Calculated properties

With r2SCAN meta-GGA, we obtain for Ho₈CoIn₃ (No. 186) an elastic constant C11 of 107 GPa, an elastic constant C12 of 41.3 GPa, an elastic constant C13 of 38.2 GPa, an elastic constant C33 of 76.2 GPa and an elastic constant C44 of 42.2 GPa.
Calculations on BaCr₆S₈ (No. 148) with r2SCAN meta-GGA yield an elastic constant C15 of -2.3 GPa.